Simulation summary

crystal & symmetry & method & remark & net moment [μB per atom] \\
\hline
Ca$_{2}$AuSiI & R3m & r²SCAN & - & 0.00 \\
Ru$_3$ULa$_2$ & P6$_3$/mmc, no. 194 & r²SCAN & the magnetic order is undecided & 0.05 \\